Simulation summary

Q: What does r²SCAN give for La6Rh2O (space group P21/c, no. 14)?
A: The plasma frequency is 1.64 eV, the r.m.s. Fermi speed is 1.86 ×10⁵ m/s, the electrical resistivity times electron MFP is 36.8 ×10⁻¹⁶ Ω m², the smallest principal plasma frequency is 1.44 eV, the plasma frequency along the direction where it is highest is 1.75 eV and the product of bulk resistivity and mean free path (ρ0λ) along the optimal axis is 32.5 ×10⁻¹⁶ Ω m².